Calculated properties

Calculations on Tm_Tb in orthorhombic Ag₂ErTbSe₄ [Cmm2] (under the most favorable growth conditions for the defect) with r2SCAN with HSE06 band edges yield a formation energy with the Fermi level at midgap of 0.02 eV.
With r2SCAN with HSE06 band edges, we obtain for Pm_Zn in rhombohedral AlZnAsS [R3m] (under the most favorable growth conditions for the defect) (remark: further charges may be stable) a formation energy with the Fermi level at midgap of 1.71 eV.
With r2SCAN+rVV10 with HSE06 band edges, we obtain for Hᵢ in orthorhombic Ag₂GeTeS₂ [Imm2] (under the most favorable growth conditions for the defect) a formation energy with the Fermi level at midgap of 1.21 eV.
Calculations on Yᵢ in cubic Au₃Y₃Sb₄ [I4̄3d] (under the most favorable growth conditions for the defect) with r2SCAN with HSE06 band edges yield a formation energy with the Fermi level at midgap of 4.46 eV.
With r2SCAN with HSE06 band edges, we obtain for Ti_Mg in hexagonal Ti₃Mg₂O₈ [P6₃mc] (2b position, (x, y, z) = (1/3, 2/3, 0.39), growth chemical potentials giving the defect its lowest E_form) (remark: further charges may be stable) a formation energy with the Fermi level at midgap of -3.75 eV.
Calculations on Ti vacancy in karrooite (MgTi2O5) [Cmcm] (in the growth that favours it most) with r2SCAN with HSE06 band edges (remark: further charges may be stable) yield a formation energy with the Fermi level at midgap of 5.24 eV.
With r2SCAN+rVV10 with HSE06 band edges, we obtain for Pm_Ca in orthorhombic Sn₂Ca₅As₆ [Pbam] (Wyckoff site 4g, x = 0.13, y = 0.57, z = 0, growth conditions minimizing the defect's E_form) (remark: further charges may be stable) a formation energy with the Fermi level at midgap of 0.68 eV.
With r2SCAN+rVV10 with HSE06 band edges, we obtain for Se_Tl in monoclinic HfTl₂Se₃ [P2₁/m] (2e position (0.06, 0.25, 0.16), grown under conditions most conducive to this defect) a formation energy with the Fermi level at midgap of 0.38 eV.
With r2SCAN with HSE06 band edges, we obtain for V_S in monoclinic Sr₂SiS₄ [P2₁/m] (Wyckoff 4f, x = 0.01, y = 0.5, z = 0.74, most favourable chemical potentials for this defect) (remark: further charges may be stable; By its imaginary polar vibration the perfect crystal would distort at 0 K, and these numbers are for the undistorted form) a formation energy with the Fermi level at midgap of 1.51 eV.
With r2SCAN with HSE06 band edges, we obtain for Zr_Sc in monoclinic TaScSr₂O₆ [P2₁/c] (under the most favorable growth conditions for the defect) (remark: further charges may be stable) a formation energy with the Fermi level at midgap of -1.84 eV.
Calculations on N_Se in wurtz-stannite HgCu₂SiSe₄ (Wyckoff position 2a at (0, 0.29, 0.84), chemical potentials most favourable to the defect) with r2SCAN with HSE06 band edges yield a formation energy with the Fermi level at midgap of 2.82 eV.
Calculations on S vacancy in Sc2O2S [P63/mmc] (in the growth that favours it most) with r2SCAN with HSE06 band edges (remark: further charges may be stable) yield a formation energy with the Fermi level at midgap of 0.60 eV.
Calculations on La_Ca in orthorhombic Pd₃CaBa₂O₆ [Fmmm] (under the most favorable growth conditions for the defect) with r2SCAN with HSE06 band edges (remark: further charges may be stable) yield a formation energy with the Fermi level at midgap of 1.10 eV.
Calculations on N_Te in rhombohedral AlCdSbTe [R3m] (under the most favorable growth conditions for the defect) with r2SCAN+rVV10 with HSE06 band edges yield a formation energy with the Fermi level at midgap of 3.15 eV.
With r2SCAN with HSE06 band edges, we obtain for K on Ba's site in BaV8O21 [P-1] (in the growth that favours it most) a formation energy with the Fermi level at midgap of 1.53 eV.
With r2SCAN with HSE06 band edges, we obtain for V_Na in orthorhombic AgNa₃O₂ [Ibam] (Wyckoff site 8g, x = 0, y = 0.26, z = 0.25, growth conditions minimizing the defect's E_form) (remark: further charges may be stable) a formation energy with the Fermi level at midgap of 0.25 eV.
With r2SCAN with HSE06 band edges, we obtain for Sᵢ in α-Tb₂S₃ (under the most favorable growth conditions for the defect) (remark: further charges may be stable) a formation energy with the Fermi level at midgap of 1.57 eV.
With r2SCAN with HSE06 band edges, we obtain for V_Mg in tetragonal Ta₂MgO₆ [P4₂/mnm] (under the most favorable growth conditions for the defect) a formation energy with the Fermi level at midgap of 1.12 eV.
With r2SCAN with HSE06 band edges, we obtain for As_Se in tetragonal Cu₃PSe₄ [I4̄2m] (under the most favorable growth conditions for the defect) a formation energy with the Fermi level at midgap of 0.89 eV.
With r2SCAN+rVV10 with HSE06 band edges, we obtain for F_Te in monoclinic Zn₂CdTe₃ [Cc] (Wyckoff position 4a at (0.13, 0.26, 0.87), chemical potentials most favourable to the defect) a formation energy with the Fermi level at midgap of 1.80 eV.
With r2SCAN with HSE06 band edges, we obtain for Hᵢ in CuPt-ordered AlGaAs₂ [R3m] (under the most favorable growth conditions for the defect) a formation energy with the Fermi level at midgap of 2.13 eV.
With r2SCAN with HSE06 band edges, we obtain for Zn_P in trigonal ZnMg₂P₂ [P3m1] (Wyckoff position 1a at (0, 0, 0.61), chemical potentials most favourable to the defect) (remark: further charges may be stable) a formation energy with the Fermi level at midgap of 2.25 eV.
With r2SCAN+rVV10 with HSE06 band edges, we obtain for V_Cl in monoclinic NbSeCl₃ [P2/c] (Wyckoff site 4g, x = 0.36, y = 0.29, z = 0.07, growth conditions minimizing the defect's E_form) a formation energy with the Fermi level at midgap of 1.54 eV.
With r2SCAN+rVV10 with HSE06 band edges, we obtain for Be_Cu in tetragonal BeCu₂SiTe₄ [I4̄2m] (under the most favorable growth conditions for the defect) a formation energy with the Fermi level at midgap of 0.65 eV.